DFT results

Within PBEsol, Ag2ScPd2 [C2/m] is found to have a lowest optical phonon at the zone centre (negative if imaginary) of 108.7 cm⁻¹, an electron-phonon coupling constant λ of 0.217 and an electrons' mean free path at 300 K of 11.25 nm.
La4Hg3Ga [R-3m, No. 166] was studied in r2SCAN, where its lowest optical phonon at the zone centre (negative if imaginary) equals 33.03 cm⁻¹.
Within PBEsol, TaRh2Zn [I4/mmm, No. 139] is found to have a lowest optical phonon at the zone centre (negative if imaginary) of 133.7 cm⁻¹.
Within rVV10, Sn3Pt2S8Se2 [P3m1, No. 156] is found to have a lowest optical phonon at the zone centre (negative if imaginary) of 15.33 cm⁻¹.
hafnium monosulfide (HfS) [I4_1md, No. 109] (-1% (001) biaxial strain) was studied in PBEsol, where its lowest optical phonon at the zone centre (negative if imaginary) equals 128.8 cm⁻¹.
AuSn2 [R-3m, No. 166] (+0.75% shear, axes [11-20] and [0001]) was studied in optB88-vdW, where its lowest optical phonon at the zone centre (negative if imaginary) equals 82.56 cm⁻¹.
Pd6CuAu2Zn3 [Cmmm] was studied in PET-OMat-S (machine-learned potential), where its lowest optical phonon at the zone centre (negative if imaginary) equals 62.16 cm⁻¹.
α-cristobalite silicon dioxide [P4_12_12, No. 92] (+2% (110) biaxial strain) was studied in r2SCAN, where its lowest optical phonon at the zone centre (negative if imaginary) equals 30.84 cm⁻¹.
Within LDA, SrPdSb [P-6m2, No. 187] is found to have a lowest optical phonon at the zone centre (negative if imaginary) of 84.15 cm⁻¹.
Within HSE06, In3SbSe2 [Immm, No. 71] (under 0.5 GPa pressure) is found to have a lowest optical phonon at the zone centre (negative if imaginary) of 23.11 cm⁻¹.
SrRhGa [P4/nmm, No. 129] (+1.5% (001) biaxial strain) was studied in r2SCAN, where its lowest optical phonon at the zone centre (negative if imaginary) equals 92.70 cm⁻¹.
ScIn3GaN5 [R3m] (-0.75% biaxial strain in the (0001) plane) was studied in r2SCAN, where its lowest optical phonon at the zone centre (negative if imaginary) equals 50.78 cm⁻¹.
Within r2SCAN, PrSeF [P4/nmm, No. 129] is found to have a lowest optical phonon at the zone centre (negative if imaginary) of 82.57 cm⁻¹.
NaCl-type cadmium selenide (-2.4% (110) biaxial strain) was studied in PBEsol, where its lowest optical phonon at the zone centre (negative if imaginary) equals 93.95 cm⁻¹.
LiSnAs [R-3m, No. 166] (-3% biaxial strain parallel to (10-10), zero out-of-plane strain) was studied in PET-OMAD-S (machine-learned potential), where its lowest optical phonon at the zone centre (negative if imaginary) equals 71.22 cm⁻¹.
Within r2SCAN, TaPd6Sb [P4/mmm, No. 123] is found to have a lowest optical phonon at the zone centre (negative if imaginary) of 71.96 cm⁻¹.
Within HSE06+D3, beryllium telluride (BeTe) [P-3m1, No. 164] is found to have a lowest optical phonon at the zone centre (negative if imaginary) of 41.60 cm⁻¹.
Within SevenNet-0 (machine-learned potential), Rh3Pt3Au2Zn4 [I4/mmm, No. 139] ([001] axis strained by -2.4%, remaining dimensions unchanged) is found to have a lowest optical phonon at the zone centre (negative if imaginary) of 61.87 cm⁻¹.
NiCo2GeSi2 [P4mm] was studied in PET-OMat-S (machine-learned potential), where its lowest optical phonon at the zone centre (negative if imaginary) equals 42.58 cm⁻¹.
Pt6SnPb5 [R32, No. 155] (-1.5% (0001) biaxial strain) was studied in r2SCAN, where its lowest optical phonon at the zone centre (negative if imaginary) equals 54.33 cm⁻¹.
Within rVV10, SeO2 [Pmc21] (+2% uniaxial strain along [010]) (remark: doubtful: it relaxed to a cell whose proportions differ from the given one's by over 8%) is found to have a lowest optical phonon at the zone centre (negative if imaginary) of 28.93 cm⁻¹.
RuPSe [P2_1/c, No. 14] was studied in optPBE-vdW, where its lowest optical phonon at the zone centre (negative if imaginary) equals 129.0 cm⁻¹.
Within HSE06, Zn2HgAsI3 [Pm, No. 6] (+1.6% (010) biaxial strain) is found to have a lowest optical phonon at the zone centre (negative if imaginary) of 24.74 cm⁻¹.
TaVIr2O8 [Immm, No. 71] (-0.5% (001) biaxial strain) was studied in r2SCAN, where its lowest optical phonon at the zone centre (negative if imaginary) equals 72.46 cm⁻¹.